Formula & Symmetry & System & Method & Remark & Result & experimental value \\
\hline
Zr$_2$TaSe$_6$ & C2/m & - & r2SCAN+rVV10 & - & 450 nm reflectance 24 %; 550 nm reflectance 43 %; 633 nm reflectance 47 %; 650 nm reflectance 46 % & - \\
Ba$_2$AlWO$_6$ & I4/mmm & - & r2SCAN+U & - & elastic constant C$_{11}$ 330 GPa; elastic constant C$_{12}$ 79.1 GPa; elastic constant C$_{13}$ 125 GPa; elastic constant C$_{33}$ 256 GPa; elastic constant C$_{44}$ 101 GPa; elastic constant C$_{66}$ 68.3 GPa & - \\
Rb$_2$In$_4$O$_7$ & P-31m & - & r2SCAN & - & energy above hull (E$_{hull}$) 13 meV/atom; cohesive energy (E$_{coh}$) 4.15 eV per atom; calculated density 6.05 g/cm3 & density = 6.13 g/cm³ (calculated from X-ray cell) \\
Ba$_3$FeBi$_2$O$_9$ & P-3m1 & at a pressure of 3 GPa & PBEsol & without LO-TO splitting & highest-frequency Γ mode without LO–TO splitting 553 cm-1 & - \\
YFeB & P4/nmm & (100) surface, 12.3 Å film & r2SCAN & doubtful & total magnetic moment per atom 0.27 μB/atom & - \\
Ca$_2$MgSnN & P4/mmm & - & r2SCAN & metallic, and in good metals electrons carry most of the heat & B/G 1.34; v$_l$ 5.78 km s⁻¹; transverse speed of sound 3.53 km s⁻¹; average sound speed v$_{avg}$ 3.90 km s⁻¹; Debye temperature (Θ$_D$) 420 K; lower limit of lattice thermal conductivity 0.94 W/(m K) & - \\
AgB$_2$S$_4$O$_{16}$ & P-1 & - & r2SCAN & - & average silver spin moment with its induced spin polarisation included 1 μB & - \\
ZnIn$_2$TeSe$_3$ & P1 & - & r2SCAN+rVV10 shifted to the HSE06 gap & - & RI at 589 nm (41° from the c axis) 3.05; n(589 nm) at 37° from the a axis 3.07; n(589 nm) at 24° from the b axis 3.12 & - \\
Fm-3m K$_2$SnCl$_6$ (110)/I-42d CuInSe$_2$ (110) interface & - & - & r2SCAN+rVV10 with HSE06 band edges & - & valence band lineup (K$_2$SnCl$_6$ measured from CuInSe$_2$) -3.16 eV; conduction band lineup (K$_2$SnCl$_6$ measured from CuInSe$_2$) -0.208 eV & - \\
Y$_6$Co$_2$Ir & C2/m & - & r2SCAN & - & smallest cobalt–cobalt separation d$_{min}$ 2.12 Å; d$_{NN}$(Y–Co) 2.76 Å; d$_{NN}$(Y–Ir) 2.84 Å & - \\
Fe$_3$VO$_6$ & Ibca & - & r2SCAN+U & - & modulus of elasticity in shear 83 GPa; Young's modulus 219 GPa & - \\
KCoO$_2$ & I-42d & - & r2SCAN+U shifted to the HSE06 gap & - & real part of the refractive index at 589 nm with the electric field perpendicular to c 2.14; refractive index for 589 nm light polarised parallel to the c-axis 2.07 & - \\